{"formula": "Ta₃WSe₂S₆", "sg": "Imm2", "xc": "r2SCAN+rVV10", "main component V_zz of the EFG tensor at W [×10²¹ V/m²]": -15.8, "(V_xx − V_yy)/V_zz at the W site": 0.18, "main component V_zz of the EFG tensor at Se [×10²¹ V/m²]": -4.87, "(V_xx − V_yy)/V_zz at the Se site": 0.38}
{"formula": "a-HfO₂-SiO₂-Al₂O₃ (molar ratio 54.3:39.4:6.4)", "xc": "r2SCAN+rVV10", "remark": "a learned potential made the glass", "gravimetric density [g/cm³]": 6.141, "elastic modulus (E) [GPa]": 105.918, "average cation coordination number": 5.173, "bond length averaged over all bonds [Å]": 1.930, "formation energy per atom [eV atom⁻¹]": -3.354}
{"formula": "HfZr₂Cu₃Al₃", "sg": "Amm2", "xc": "r2SCAN", "average Bader volume per Hf atom [Å^3]": 15.3, "average Bader volume per Zr atom [Å^3]": 15.0, "average Bader volume per Cu atom [Å^3]": 22.2, "average Bader volume per Al atom [Å^3]": 11.7}
{"formula": "NbAl", "sg": "P4/nmm", "xc": "WC", "atomic volume [Å3/atom]": 17.1}
{"formula": "FeCu2Ga3", "sg": "P4/mmm", "xc": "PBEsol+DMFT", "max. long-lived d moment (PM state) [Bohr magnetons]": 0.249, "highest instantaneous on-site magnetic moment of the d electrons [Bohr magnetons]": 1.701, "mass enhancement m*/m": 1.214}
{"formula": "a-Bi₂O₃-La₂O₃ (50 mol% La₂O₃, balance Bi₂O₃)", "xc": "r2SCAN+rVV10", "remark": "a learned potential made the glass", "harmonic specific heat at 100 K [J g⁻¹ K⁻¹]": 0.149, "harmonic specific heat at 150 K [J g⁻¹ K⁻¹]": 0.199, "harmonic specific heat at 200 K [J g⁻¹ K⁻¹]": 0.232, "harmonic specific heat at 250 K [J g⁻¹ K⁻¹]": 0.255, "harmonic specific heat at 300 K [J g⁻¹ K⁻¹]": 0.269, "harmonic specific heat at 400 K [J g⁻¹ K⁻¹]": 0.287}
{"formula": "Tb₂FeGa₈", "sg": "P4/mmm", "xc": "r2SCAN", "remark": "4f moments left out", "fractional change in magnetic moment per fractional change in volume": 1.61, "B [GPa]": 79.9}
{"formula": "Sm(NH₂SO₃)₃·H₂O", "sg": "P1̄", "xc": "r2SCAN+rVV10", "C44 [GPa]": 14.1, "C55 [GPa]": 24.0, "C66 [GPa]": 14.2, "C14 [GPa]": 0.8, "C15 [GPa]": -5.2, "C16 [GPa]": -4.6}
{"formula": "KSe₈", "sg": "I4/mmm", "xc": "PBEsol", "calculated band gap [eV]": 0.00}
{"formula": "ordered Cd₀.₂Zn₀.₈Te₀.₈S₀.₂", "sg": "Imm2", "xc": "r2SCAN+rVV10 and r2SCAN", "electron Fröhlich coupling constant": 0.299, "E_b (electron polaron) [meV]": 8.2, "conduction-band polaron mass [m0]": 0.13, "valence-band Fröhlich constant": 0.580, "polaronic binding energy of a hole [meV]": 16, "mean energy of the longitudinal polar phonons [meV]": 27}
{"formula": "Po₃As₂", "sg": "R3̄m", "xc": "r2SCAN+D3(BJ)", "atomic volume [Å3/atom]": 29.7}
{"formula": "Y₆RhSe₅", "sg": "C2/m", "xc": "r2SCAN", "DOS at E_F [per eV per atom]": 0.57}